Crystal, Space group, Method, Remark, Lowest zone-center optical phonon frequency (negative if imaginary) [cm^-1]
Ti4O5, I4/m, PBEsol, doubtful, 84.10